compound & symmetry & functional & result \\
\hline
Ni5 O8 & P2/m & r2SCAN+U & conventional cell volume (Z = 2) 265.5 Å³; volume per atom 10.21 Å³ \\
Al7 P8 S32 Tl1 & P$\bar{4}$ & HSE06+D3 & cell volume V (48 atoms) 1030 Å³ \\
CsCl-type ZrZn & - & optB88-vdW & conventional cell volume 36.62 Å³; number of formula units Z 1 \\
Ba1 O2 Sr1 & R$\bar{3}$m & r²SCAN & cell volume V (hexagonal axes) 230.0 Å³; number of formula units Z 3 \\
BaCaZnBi2 & Cmc21 & r²SCAN & volume of the unit cell (Z = 4) 667.5 Å³ \\
In1 P1 Pd5 & P4/mmm & r2SCAN+rVV10 & volume of the conventional unit cell 107.2 Å³; number of atoms in the cell 7; volume per atom 15.31 Å³ \\
C$_{15}$H$_{16}$N$_{2}$ & P$\bar{1}$ & r2SCAN+rVV10 & cell volume V (Z = 2) 581.5 Å³ \\
chalcopyrite silver indium selenide & I$\bar{4}$2d & PET-OMat-S (machine-learned potential) & conventional cell volume (16 atoms) 463.6 Å³ \\
Au1 Cu1 Ni6 & P2/m & PET-OMat-S (machine-learned potential) & cell volume (8 atoms) 94.98 Å³; volume per atom 11.87 Å³ \\
Mg1 O6 Ru2 & P$\bar{3}$1m & r²SCAN & unit cell volume (Z = 1) 98.37 Å³; volume per atom 10.93 Å³ \\
Al3 In1 Sb4 & P$\bar{4}$3m & MS2 & unit cell volume 244.6 Å³; number of atoms in the cell 8 \\
Sn3Si4C3 & R3m & r²SCAN & cell volume V (hexagonal axes, Z = 3) 537.3 Å³ \\